Formula; Space group; System; Functional; Remark; Result; experimental value
amorphous Nb0.46La0.35Hf0.19O2.055; -; -; r²SCAN+rVV10; a learned potential made the glass; "density 6.155 g/cm3; E-modulus 87.2 GPa; mean cationic coordination number ⟨CN⟩ 6.58; average bond length 2.232 Å; formation energy per atom (E_form) -3.37 eV per atom"; -
Lu2Co3NiSi4; C222, no. 21; -; DFT-PBEsol; -; "density 8.389 g/cm3; average distance from each atom to its closest neighbor 2.375 Å; unit-cell parameter a 5.368 Å; lattice constant b 9.587 Å; lattice constant c 5.368 Å; Lu-site bond length averaged over the 16 nearest neighbours 2.998 Å"; -
Mg2NbN3; Cmcm; -; DFT (r2SCAN); -; "density 4.86 g/cm3; ΔE vs. competing phases 175 meV atom⁻¹; cohesive energy 5.10 eV per atom"; -
Zr6Rh7Al16; Fm-3m, no. 225; -; DFT (r2SCAN); -; "density 6.11 g/cm3; bulk modulus B 155 GPa; v_l 6.38 km/s"; -
ScSbO4; Cmmm, no. 65; -; r²SCAN+rVV10; -; "density 5.41 g/cm3; ΔE vs. competing phases -79 meV atom⁻¹; cohesive energy 5.66 eV per atom"; -
SrZn2Sb2; C2/m, no. 12; -; r²SCAN+rVV10; -; "density 5.90 g/cm3; cohesive energy 2.70 eV per atom; density of states at the Fermi level 0.024 per eV per atom"; -
Ti6Sn2N; P-3m1; no spin; DFT (r2SCAN); -; "density 6.17 g/cm3; cohesive energy 5.14 eV per atom; density of states at the Fermi level 0.777 per eV per atom"; -
MnFeSc2O6; R3m, no. 160; -; r²SCAN+U; -; "density 4.40 g/cm3; ΔE vs. competing phases 59 meV atom⁻¹"; -
hexagonal Y2O2S; -; -; DFT (r2SCAN); -; "density 4.88 g/cm3; ΔE vs. competing phases -103 meV atom⁻¹; cohesive energy 6.88 eV per atom"; density 4.89 g/cm³ (hexagonal)
Zn3MoO5; P3, no. 143; -; DFT (r2SCAN); -; "density 6.11 g/cm3; ΔE vs. competing phases 109 meV atom⁻¹; cohesive energy 4.39 eV per atom"; -
NbCo2; Immm; -; DFT-PBEsol; -; "density 9.317 g/cm3; average distance from each atom to its closest neighbor 2.509 Å; average distance between Co and its 12 nearest neighbours 2.603 Å"; -
L21 Co2MnGe; -; -; DFT (r2SCAN); -; "density 8.87 g/cm3; ΔE vs. competing phases -44 meV atom⁻¹; cohesive energy 4.41 eV per atom; density of states at the Fermi level 0.31 per eV per atom"; -
YRu2O5; Pnma; -; DFT (r2SCAN); -; "density 6.95 g/cm3; cohesive energy 5.81 eV per atom; density of states at the Fermi level 0.231 per eV per atom"; -
AgTaSb2Te6; P-1, no. 2; -; r²SCAN+rVV10; -; "density 7.37 g/cm3; ΔE vs. competing phases 48 meV atom⁻¹; cohesive energy 3.37 eV per atom; density of states at the Fermi level 0.31 per eV per atom"; -
amorphous Al0.43Hf0.26La0.17Sc0.14O1.63; -; -; r²SCAN+rVV10; a learned potential made the glass; "density 5.775 g/cm3; E-modulus 124.512 GPa; mean cationic coordination number ⟨CN⟩ 5.630; average bond length 2.085 Å; formation energy per atom (E_form) -3.547 eV per atom"; -
Cd2AsI; I-42d; -; r²SCAN+rVV10; -; "density 5.32 g/cm3; ΔE vs. competing phases 21 meV atom⁻¹; cohesive energy 2.14 eV per atom"; -
MgCdSe2; R3m; -; DFT (r2SCAN); -; "density 4.437 g/cm3; average distance from each atom to its closest neighbor 2.602 Å; unit-cell parameter a 4.274 Å; lattice constant c 41.83 Å; Mg-site bond length averaged over the 4 nearest neighbours 2.590 Å"; -
Na3GaSe3; P2_1/c, no. 14; -; r²SCAN+rVV10; -; "density 3.59 g/cm3; ΔE vs. competing phases -3 meV atom⁻¹; cohesive energy 3.22 eV per atom"; -
CoAu4Cu3; P3m1; -; DFT-PBEsol; -; "density 14.93 g/cm3; average distance from each atom to its closest neighbor 2.623 Å; unit-cell parameter a 2.775 Å; lattice constant c 17.30 Å; Au-site bond length averaged over the 12 nearest neighbours 2.765 Å"; -
ZnVS3; C2221; -; r²SCAN+rVV10; -; "density 3.46 g/cm3; ΔE vs. competing phases 376 meV atom⁻¹; cohesive energy 3.82 eV per atom"; -
NiSn; P6_3/mmc, no. 194; -; DFT (r2SCAN); -; "density 8.67 g/cm3; ΔE vs. competing phases -3 meV atom⁻¹; cohesive energy 4.17 eV per atom; density of states at the Fermi level 0.48 per eV per atom"; -
Sr6Mg3Zn2Cu; Cmmm; -; DFT (r2SCAN); -; "density 3.390 g/cm3; average distance from each atom to its closest neighbor 3.385 Å; unit-cell parameter a 5.489 Å; lattice constant b 16.51 Å; lattice constant c 8.573 Å; average distance between Zn and its 8 nearest neighbours 3.338 Å"; -
amorphous AlSiOxNy (Al:Si = 95:5, O:N = 90:10); -; -; r²SCAN+rVV10; a learned potential made the glass; "density 3.110 g/cm3; E-modulus 160.276 GPa; mean cationic coordination number ⟨CN⟩ 4.476; average bond length 1.813 Å; formation energy per atom (E_form) -2.988 eV per atom"; -
Sc2TiO5; Cmcm, no. 63; -; r²SCAN+U; -; "density 3.61 g/cm3; ΔE vs. competing phases 7 meV atom⁻¹"; -
MgZrNi4; F-43m, no. 216; -; DFT-PBEsol; -; "density 7.483 g/cm3; average distance from each atom to its closest neighbor 2.524 Å; unit-cell parameter a 6.775 Å; average distance between Ni and its 6 nearest neighbours 2.395 Å"; -
Ti3Sn; Cmcm; -; DFT (r2SCAN); -; density 6.03 g/cm3; Ti3Sn (P63/mmc): density 6 g/cm³
SrCeMnCrO6; Pc, no. 7; -; r²SCAN+U; -; density 6.10 g/cm3; -
beta-Al2TiO5; Cmcm; -; DFT (r2SCAN); -; "density 3.72 g/cm3; ΔE vs. competing phases 23 meV atom⁻¹; cohesive energy 6.55 eV per atom"; density 3.67 g/cm³ (orthorhombic, 298 K)
Y16Mo15O48Te; P-1; -; r²SCAN+U; -; "density 6.23 g/cm3; ΔE vs. competing phases 61 meV atom⁻¹"; -
Zn2AlO2(AsO4); Cm, no. 8; -; r²SCAN+rVV10; -; "density 5.33 g/cm3; ΔE vs. competing phases 51 meV atom⁻¹; cohesive energy 4.73 eV per atom"; -
amorphous Si0.74Zr0.21B0.05O1.975; -; -; r²SCAN+rVV10; a learned potential made the glass; "density 2.817 g/cm3; E-modulus 66.037 GPa; mean cationic coordination number ⟨CN⟩ 4.217; average bond length 1.720 Å; formation energy per atom (E_form) -3.062 eV per atom"; -
YAl3N4; Cm, no. 8; -; DFT (r2SCAN); -; "density 3.84 g/cm3; ΔE vs. competing phases 276 meV atom⁻¹; cohesive energy 5.69 eV per atom"; -